Calculated properties

At the r²SCAN+rVV10 level, C10H12AgN7O3 (P-1, No. 2) shows an energy above hull of 317 meV/atom, a cohesive energy of 4.66 eV/atom and a density of 2.03 g/cm³.
At the r2SCAN level, the (110) surface of Y6Al2O (Fm-3m) (ending in half a plane of Y over Y2Al2O) shows an outer atoms move out from slab middle (Y) of -0.07 Å.
At the r2SCAN level, the (011) surface of Sc3HfCo4 (Pmmm) (ending in half a plane of ScCo over ScCo and HfCo) shows a tensile surface stress averaged over directions of 1.0 N/m.
At the vdW-DF-cx level, BiPdLa (F-43m, No. 216) shows a bulk modulus of 80 GPa.
At the r2SCAN level, Bi2YbO4Br (P4/mmm, No. 123) shows a vibrational free energy (50 K) of 46 meV/atom, a vibrational free energy (100 K) of 43 meV/atom, a vibrational free energy (200 K) of 27 meV/atom, a vibrational free energy (298 K) of 2 meV/atom, a vibrational free energy (600 K) of -115 meV/atom and a vibrational free energy (1000 K) of -328 meV/atom.
According to r2SCAN, MgCd4SeTe4 (R3m, No. 160) has a density of 5.251 g/cm³, a mean distance to the nearest neighbour of 2.772 Å, a lattice constant a of 4.567 Å, a lattice constant c of 55.85 Å and a mean distance from the Mg site to its 4 nearest neighbours of 2.793 Å.
At the r²SCAN+rVV10 level, InLi4Br5 (P3m1, No. 156) shows a formation energy of -1.48 eV per atom.
At the r2SCAN level, Pd2MnSn (Fm-3m) shows an electrons per atom (filled shells, Pd 4d) of 9.4, a band centre from the Fermi level (filled shells, Pd 4d) of -3.50 eV, an electrons per atom (filled shells, Mn 3d) of 5.4, a band centre from the Fermi level (filled shells, Mn 3d) of -3.46 eV, an electrons per atom (filled shells, Sn 5s) of 1.4 and a band centre from the Fermi level (filled shells, Sn 5s) of -8.40 eV.
At the r2SCAN level, CoPdGe2Si2 (R-3m) shows a density of 6.697 g/cm³, a mean distance to the nearest neighbour of 2.369 Å, a lattice constant a of 3.856 Å, a lattice constant c of 21.19 Å and a mean distance from the Pd site to its 8 nearest neighbours of 2.594 Å.
According to r2SCAN, AuIrNi2 (P4/mmm, No. 123) has a magnetic moment of 0.00 μB per atom.
At the r²SCAN with HSE06 band edges level, Mg on Cu's site in CuAlTeS (Cc) (in the growth that favours it most) (remark: further charges may be stable) shows a formation energy with Fermi level in mid gap of 1.07 eV.
According to r²SCAN+U, YMnF5 (C2/c) has a hole mass (along b) of 42 m_e and a hole mass (along c) of 43 m_e.
According to r2SCAN, Al4AuPt (P4/mmm, No. 123) has an electron phonon coupling lambda of 0.39, a three lowest branches share of lambda of 34 %, a superconducting temperature of 0.24 K, a superconducting temperature anisotropic of 0.24 K, a superconducting temperature by McMillan's formula of 0.32 K and a superconducting temperature by Allen and Dynes formula of 0.32 K.
According to r2SCAN, ZnBaF4 (Pnma, No. 62) has an electron Frohlich coupling of 4.47, an electron polaron binding of 189 meV, an electron polaron mass of 1.6 m_e and a mean longitudinal polar phonon of 40 meV.
According to r2SCAN, PrSF (P4/nmm, No. 129) (at 600 K) has a lattice thermal conductivity within one 100 nm grain (a) of 2.3 W/(m K), a lattice thermal conductivity within one 100 nm grain (b) of 2.3 W/(m K) and a lattice thermal conductivity within one 100 nm grain (c) of 2.0 W/(m K).
According to r2SCAN, Rh2InGa (P4/mmm) has an interband ε2 (0.5 eV) of 26, an interband ε2 (0.75 eV) of 22, an interband ε2 (1 eV) of 19, an interband ε2 (1.25 eV) of 18, an interband ε2 (1.5 eV) of 16 and an interband ε2 (2 eV) of 14.